compound & method & electron Fermi-surface complexity factor calculated with the HSE06 hybrid functional & HSE06 conduction-band effective mass in the light-mass direction [m0] & HSE06 electron effective mass along the heaviest direction [m0] & HSE06 minimum direct CB1–CB2 splitting near the CBM [eV] & assured electron complexity factor (HSE06) & assured m*_DOS,e (HSE06) [m0] \\
\hline
tetragonal zirconium oxide sulfide & HSE06 hybrid DFT & 1.1 & 0.32 & 0.76 & 0.94 & 1.1 & 0.43 \\